First-principles data

* orthorhombic Mg3SeS2 [Immm, #71]: HSE06 with spin-orbit coupling where it matters, averaged at 300 K, over all directions ⟨mh*⟩ (HSE06) 0.71 mₑ
* ordered Hf0.5Zr0.5O2 [I4_1md, #109], neutral Zr vacancy defect (Vac_Zr), 48 atoms per supercell: mTASK net spin magnetisation per cell 4.007 Bohr magnetons, largest single-site spin moment (m_max) 0.760 Bohr magnetons
* cubic ordered Zr0.75Ti0.25NiGe [P-43m, #215]: PBEsol hole eff. mass (directional harmonic avg.) 0.658 mₑ, G_VRH 86.91 GPa, Hill Young's modulus EH 219.3 GPa, max. Γ phonon freq. (computed cell) 271.8 cm^-1, energy relative to the composition-weighted average of TiNiGe and ZrNiGe in their F-43m forms 13.38 meV atom⁻¹, Poisson's ratio (Hill) 0.262
* Mg3Ag7In2 [I4/mmm]: r2SCAN second-order elastic constant C11 144 GPa, second-order elastic constant C12 24.9 GPa, second-order elastic constant C13 76.5 GPa, second-order elastic constant C33 93.7 GPa, second-order elastic constant C44 52.5 GPa, second-order elastic constant C66 3.1 GPa
* tetragonal NaYW2O8 [I-4, #82]: PBEsol average volume per atom 12.5 Å^3/atom
* perovskite YGaO3 [Pnma, #62], (1 0 0) face: r2SCAN E_vac − E_VBM 6.48 eV
* rhombohedral VS2H [R3m, #160]: GW (G₀W₀@HSE06) calculated band-gap energy 1.96 eV
* Y3NiAl3Ge2 [P-62m]: r2SCAN Δa/a (%) per 1% ΔV/V 0.38, percent c-axis strain at 1% volumetric strain 0.25
* orthorhombic Ni6Zn5In [Immm, #71]: r2SCAN electric field gradient (EFG) Vzz at indium nuclei -4.65 ×10²¹ V/m², In-site field-gradient asymmetry parameter 0.37, modulus of the indium nuclear quadrupole coupling e²Qq/h 86.8 MHz, frequency of the uppermost In NQR line 14.3 MHz
* LiNbO3-type magnesium titanate, Al dopant on a Mg site (Al_Mg): r²SCAN with HSE06 band edges (remark: further charges may be stable) zero-phonon line for hole capture in charge state 0 4.24 eV, reorganization energy for hole capture by the q = 0 defect 0.85 eV, average phonon energy for hole capture in charge state 0 81 meV, HR factor S, lower limit (h⁺ capture, charge state 0) 10.4, classical hole capture barrier from the configuration coordinate diagram (initial charge 0) 3.39 eV, emission maximum assuming radiative hole capture by a center of charge 0 3.39 eV
* hexagonal SrGaSi [P6_3/mmc, #194]: r2SCAN mean ε2 over 800–2500 nm (interband only, no Drude term) 8.4
* monoclinic K3La2ScTe6 [C2/m, #12]: r²SCAN+rVV10 modulus of the scandium nuclear quadrupole coupling e²Qq/h 1.51 MHz, frequency of the uppermost Sc NQR line 0.322 MHz